Simulation summary

formula & space group & case & method & remark & result \\
\hline
Cu1 Ge1 Ir1 S4 & Imma, orthorhombic & electrons as charge carriers & r2SCAN + SOC & The undoped crystal's own electrons and holes change the coefficient by 10 μV/K or more up to 10¹⁸ per cm³ at 900 K, and the second set's often at heavier doping and lower temperature too. Those values hang on the gap, and on giving electrons and holes the same relaxation time. r2SCAN usually makes a gap too narrow. HSE06 gives these bands a gap of 1.37 eV & (PF/τ)_max (300 K, abs(S) ≥ 100 μV/K) 3.1 ×10¹⁰ W/(m K² s); (PF/τ)_max (600 K, abs(S) ≥ 100 μV/K) 12 ×10¹⁰ W/(m K² s) \\
Br3 H2 I1 U2 & P3m1, trigonal & - & HSE06 & - & computed E$_{g}$^dir 2.29 eV \\
glassy In-Ga-Sn-O (cation ratio In:Ga:Sn = 42:32:26) & - & - & r2SCAN+rVV10 & a learned potential made the glass & material density 6.398 g/cm3; modulus of elasticity 116.320 GPa; average coordination number of the cations 5.357; average bond length 2.057 angstrom; ΔE$_{form}$ -1.841 eV/atom \\
Bi3 La4 Ni4 Sb5 & P$\bar{4}$m2, tetragonal & - & r2SCAN+rVV10 & - & average Bader volume of La 22.9 Å3; average Bader volume of Ni 14.7 Å3; average Bader volume of Bi 33.9 Å3; average Bader volume of Sb 29.5 Å3 \\
Fe1 Ni1 Se4 & P2$_{1}$/c, monoclinic & at 300 K & r2SCAN & - & median mean free path of heat-carrying phonons 30 nm; median group velocity of heat-carrying phonons 2.6 km/s; median lifetime of heat-carrying phonons 12 ps \\
ordered GaP$_{0.5}$As$_{0.5}$ & P3m1, trigonal & on the lattice of In2PAs & GFN1-xTB (tight binding) & without LO-TO splitting & highest Γ-point phonon frequency 257 1/cm \\
melt-quenched amorphous Co–Fe–B (53 at.% Co, 21 at.% Fe and 26 at.% B) & - & - & r2SCAN & a learned potential made the glass; this method failed its lab check & phononic thermal conductivity k$_{ph}$ at 300 K 0.92 W/mK \\
Ni3 Pd1 Sc4 & R$\bar{3}$m, rhombohedral & - & MACE-MPA-0 (machine-learned potential) & - & polycrystalline shear modulus in the Voigt-Reuss-Hill approximation 42.10 GPa; modulus of elasticity (Hill average) 111.6 GPa; elastic stiffness c11 160.5 GPa; elastic stiffness c12 78.12 GPa; elastic stiffness c13 80.88 GPa; elastic stiffness c33 160.1 GPa \\
Pt1 Ta2 Ti3 & R$\bar{3}$m, rhombohedral & - & EAM (force field) & - & bulk elastic modulus 152 GPa \\
Pd2 Tl3 & P$\bar{3}$m1, trigonal & -2.4% biaxial strain in the (10-10) plane, other dimensions held & HSE06 & - & frequency of the lowest Γ-point optical mode (negative values denote imaginary frequencies) 61.79 1/cm \\
CuPt-ordered GaAlAs2 & R3m & As on Ga's site, in the growth that favours it most & r2SCAN with HSE06 band edges & - & energy of formation for net charge +2 with the electron chemical potential at the VBM 0.23 eV; energy of formation for net charge +1 with the electron chemical potential at the VBM 0.75 eV; energy of formation for net charge 0 with the electron chemical potential at the VBM 1.68 eV; energy of formation for net charge -1 with the electron chemical potential at the VBM 3.65 eV; energy of formation for net charge -2 with the electron chemical potential at the VBM 5.65 eV \\
Y2TiNbSi2 & P-4m2 & - & r2SCAN & - & density of states at the Fermi level 0.52 per eV per atom \\
Li2 Na1 O12 Si4 Ta1 & P2$_{1}$, monoclinic & - & r2SCAN & - & atomic volume 11 Å³/atom \\
Cr1 F6 Sr1 & Fm$\bar{3}$m, cubic & - & PET-OMat-S (machine-learned potential) & - & polycrystalline shear modulus in the Voigt-Reuss-Hill approximation 18.66 GPa; modulus of elasticity (Hill average) 49.73 GPa; elastic stiffness c11 128.0 GPa; elastic stiffness c12 10.08 GPa; elastic stiffness c44 6.37 GPa; VRH Poisson's ratio 0.332 \\
Fe2 Pr1 Si2 & I4/mmm, tetragonal & - & r2SCAN & - & average imaginary part of the interband relative permittivity (800–2500 nm) 26 \\
Cu2 Ge1 S1 Te2 & Cmc2$_{1}$, orthorhombic & - & r2SCAN & - & atomic volume 24 Å³/atom \\
La1 Mo1 O6 Ra2 & C2/m, monoclinic & - & r2SCAN+U & - & conduction-band density-of-states effective mass 1.6 m_e; electron effective density of states (Nc) at 300 K 5.2e+19 per cm³; gap to the next-higher conduction band in the same spin channel 0.27 eV; m$_{h}$* 5.5 m_e; valence band DOS mass 7.1 m_e; effective DOS N$_{v}$ (T = 300 K) 4.7e+20 per cm³ \\
ZnVF6 & P-1 & - & r2SCAN+U & - & m$_{e}$* at 6° from a 9.5 m_e; effective mass of electrons (17° from the normal to the a–c plane) 11 m_e \\
Mg8 Ni1 & I4/mmm, tetragonal & - & r2SCAN & - & plasma frequency 5.66 eV; root mean square (RMS) electron velocity on the Fermi surface 8.43 ×10⁵ m/s; ρ·λ 14.3 ×10⁻¹⁶ Ω m²; ω$_{p}$,min 5.50 eV; maximum plasma energy ħω_p 5.74 eV; resistivity scaling figure of merit ρλ for the best axis 14.1 ×10⁻¹⁶ Ω m² \\
Al5 Ir4 Nb1 & P4/mmm, tetragonal & (110) surface plane, 4.2 Å film & HSE06 & - & computed energy band gap 0.0 eV \\
Na3WO4Cl & P4/nmm & - & r2SCAN & - & energy above hull (E$_{hull}$) 3 meV/atom; atomisation energy per atom 4.93 eV/atom; D$_{calc}$ 3.95 g/cm3; formation enthalpy with spin-orbit coupling -2.277 eV/atom \\
yttrium scandate (YScO$_{3}$) & Imma, orthorhombic & mobile holes (h⁺) & r2SCAN + SOC & - & largest ratio of power factor to scattering time at 300 K 5.0 ×10¹⁰ W/(m K² s); largest ratio of power factor to scattering time at 600 K 13 ×10¹⁰ W/(m K² s); largest ratio of power factor to scattering time at 900 K 24 ×10¹⁰ W/(m K² s) \\
Ni8Cu3 & C2/m & (100) surface, 3.8 Å film & PBEsol & - & DOS within ~0.2 eV of E$_{F}$ 1.592 states/eV per atom; DOS spin polarization near E$_{F}$ -74.03 %; largest local magnetic moment (spin contribution) 0.713 Bohr magnetons \\
C$_{2}$H$_{6}$ClCuN$_{7}$ & P2$_{1}$/c, monoclinic & - & r2SCAN+rVV10 shifted to the HSE06 gap & - & refractive index n at 7° from [100] (λ = 589 nm) 1.70; b-axis refractive index at 589 nm 1.74; index of refraction at 589 nm almost perpendicular to the ab-plane 2.28 \\
Hf1 Pt1 Rh1 & P6$_{3}$/mmc, hexagonal & - & r2SCAN & - & unscreened intraband plasma energy 3.85 eV; smallest eigenvalue of the unscreened plasma frequency tensor 3.70 eV; first (lowest) plasmon energy 22.17 eV; solar energy absorption of an opaque layer 46 %; light transmittance τ$_{v}$ of a 10 nm layer 18 %; width of the hyperbolic frequency range 0.00 eV \\
La2 O6 Sc1 Y1 & P2$_{1}$/c, monoclinic & - & r2SCAN & - & upper limit of the phonon spectrum 634 1/cm; arithmetic mean of the phonon frequencies 292 1/cm; Debye temperature from the mean lattice vibrational frequency 561 K; largest phonon band gap 56 1/cm; zero-point energy 54.4 meV/atom; specific heat capacity at constant volume c$_{V}$ (T = 298 K) 0.407 J g⁻¹ K⁻¹ \\
Ni1 Rh1 Sn4 & P4/mmm, tetragonal & - & r2SCAN & - & average QTAIM charge of Ni -0.54 e; average QTAIM charge of Rh -0.96 e; average QTAIM charge of Sn 0.38 e \\
Ga2 O7 Si2 & P2$_{1}$/c, monoclinic & - & r2SCAN & - & Ga 4s PDOS per atom integrated over occupied states 0.5; band center ε_4s − E$_{VBM}$ of occupied Ga states -6.04 eV; Ga 4p PDOS per atom integrated over occupied states 0.7; band center ε_4p − E$_{VBM}$ of occupied Ga states -3.79 eV; Si 3p PDOS per atom integrated over occupied states 0.9; band center ε_3p − E$_{VBM}$ of occupied Si states -4.28 eV \\
Ba2 Hf1 O1 S3 & Immm, orthorhombic & - & r2SCAN & - & energy above hull (E$_{hull}$) 53 meV/atom; atomisation energy per atom 5.75 eV/atom; D$_{calc}$ 5.53 g/cm3; formation enthalpy with spin-orbit coupling -2.587 eV/atom \\
Ti3TaAl2 & P-3m1 & - & r2SCAN & - & density of states at the Fermi energy including spin-orbit interaction 1.03 per eV per atom; cohesive energy E$_{c}$ including the spin-orbit interaction 5.12 eV/atom \\
amorphous Si1O1.45N0.36 on monolayer MoS2 & - & - & dielectric-dependent PBE0 & a learned potential made the glass; this method failed its lab check & computed energy gap of the insulator 7.396 eV \\
Pb6O4(BO3)(NO3) & Pmmn & (011) surface, ending in O over O & r2SCAN+rVV10 & - & E$_{SS}$ − E$_{V}$ (filled surface states) 0.19 eV; tensile surface stress τ averaged over in-plane directions -0.1 N/m \\